First-principles data

Ba2SrTi2O7 (space group I4/mmm); r²SCAN (remark: has imaginary modes); electronic contribution to the dielectric constant: 5.06; refr. index: 2.25; birefringence δ: 0.048; optical reflectivity at photon energies below Eg: 0.148; electronic polarisability: 22.8 Å³ per formula unit; maximum polar-mode LO frequency ωLO: 753 cm⁻¹
La3CdAlS7 (space group P63); HSE; electronic contribution to the dielectric constant: 6.07; refr. index: 2.46; birefringence δ: 0.005; optical reflectivity at photon energies below Eg: 0.178; electronic polarisability: 42.4 Å³ per formula unit
ZrV3O9 (space group Cc); r2SCAN+U and HSE06; electronic contribution to the dielectric constant: 3.93; ionic dielectric constant ε_ion: 11.0; refr. index: 1.98; birefringence δ: 0.059; optical reflectivity at photon energies below Eg: 0.108; electronic polarisability: 26.1 Å³ per formula unit
ZnAlCrS4 (space group Imma); HSE; electronic contribution to the dielectric constant: 6.52; refr. index: 2.55; birefringence δ: 0.094; optical reflectivity at photon energies below Eg: 0.191; electronic polarisability: 19.4 Å³ per formula unit
Ba3NiTa2O9 (space group P-3m1); revPBE+D3; electronic contribution to the dielectric constant: 5.33
zircon-type ZrSiO4; r²SCAN; electronic contribution to the dielectric constant: 3.87; ionic dielectric constant ε_ion: 8.49; refr. index: 1.97; birefringence δ: 0.052; optical reflectivity at photon energies below Eg: 0.106; electronic polarisability: 7.67 Å³ per formula unit [expt.: electronic permittivity 3.84 (zircon, above 10^12 Hz), refractive index 1.923 (zircon, at 589 nm, approximate), size of the birefringence 0.059 (zircon, at 589 nm, high type)]
Ho(OH)3 (space group P63/m); HSE; electronic contribution to the dielectric constant: 3.03; refr. index: 1.74; birefringence δ: 0.048; optical reflectivity at photon energies below Eg: 0.073; electronic polarisability: 5.67 Å³ per formula unit
CuBO2 (space group I-42d); HSE; electronic contribution to the dielectric constant: 3.87; refr. index: 1.97; birefringence δ: 0.011; optical reflectivity at photon energies below Eg: 0.106; electronic polarisability: 3.74 Å³ per formula unit
AgAlSeS (space group Cc); r²SCAN; electronic contribution to the dielectric constant: 5.68; ionic dielectric constant ε_ion: 2.42; refr. index: 2.38; birefringence δ: 0.083; optical reflectivity at photon energies below Eg: 0.167; electronic polarisability: 13.3 Å³ per formula unit
Al4C2SeS (space group I-4); r²SCAN; electronic contribution to the dielectric constant: 6.32; ionic dielectric constant ε_ion: 4.01; refr. index: 2.51; birefringence δ: 0.073; optical reflectivity at photon energies below Eg: 0.186; electronic polarisability: 19.3 Å³ per formula unit
Mg3Cu2Zn2P4 (space group P-3m1); HSE; electronic contribution to the dielectric constant: 11.7; refr. index: 3.43; birefringence δ: 0.008; optical reflectivity at photon energies below Eg: 0.300; electronic polarisability: 33.4 Å³ per formula unit
orthorhombic Ag2SO4 (space group Fddd); r²SCAN; electronic contribution to the dielectric constant: 3.35; ionic dielectric constant ε_ion: 7.44; refr. index: 1.83; birefringence δ: 0.034; optical reflectivity at photon energies below Eg: 0.086; electronic polarisability: 10.0 Å³ per formula unit [expt.: refractive index 1.758]
Y3Fe5O12 (space group Ia-3d); revPBE; electronic contribution to the dielectric constant: 8.66 [expt.: electronic permittivity 4.84 (garnet)]
Na2ZnBr4 (space group Pnma); r2SCAN and r2SCAN+rVV10; electronic contribution to the dielectric constant: 2.86; ionic dielectric constant ε_ion: 2.09; refr. index: 1.69; birefringence δ: 0.036; optical reflectivity at photon energies below Eg: 0.066; electronic polarisability: 18.3 Å³ per formula unit
SrCaLaBiO6 (space group Pc); HSE; electronic contribution to the dielectric constant: 3.92; refr. index: 1.98; birefringence δ: 0.032; optical reflectivity at photon energies below Eg: 0.108; electronic polarisability: 17.6 Å³ per formula unit
Li2MnP4O12 (space group Pnma); r2SCAN+U and HSE06 (remark: has imaginary modes); electronic contribution to the dielectric constant: 2.51; refr. index: 1.58; birefringence δ: 0.012; optical reflectivity at photon energies below Eg: 0.051; electronic polarisability: 17.7 Å³ per formula unit; maximum polar-mode LO frequency ωLO: 1344 cm⁻¹